Computed values

K4Na2Pd(HIO6)2·8H2O (space group P-1) by r²SCAN -> principal component of the electric field gradient at the sodium site 0.66 ×10²¹ V/m², asymmetry parameter of the electric field gradient at Na 0.54, unsigned quadrupole coupling constant (QCC) of Na 1.66 MHz, Na NQR frequency ν_NQR (highest line) 0.871 MHz, principal component of the electric field gradient at the iodine site 7.33 ×10²¹ V/m², asymmetry parameter of the electric field gradient at I 0.85